DFT results

DFT-PBEsol gives Nb2 S11 Tl4 (space group P$\bar{1}$) a unit cell volume (34 atoms) of 846.9 Å³.

DFT (r2SCAN) gives Cu2 Mg1 O4 (space group R3m) a unit cell volume (hexagonal axes, Z = 6) of 423.4 Å³.

DFT (r2SCAN) gives Al3 C3 Nb2 Y4 (space group C2/c) a unit cell volume of 897.6 Å³, a number of atoms in the cell of 48 and a volume per atom of 18.70 Å³.

DFT-PBEsol gives Ba1 Bi1 F1 Se2 (space group P4/nmm) a unit cell volume of 264.1 Å³ and a number of atoms in the cell of 10.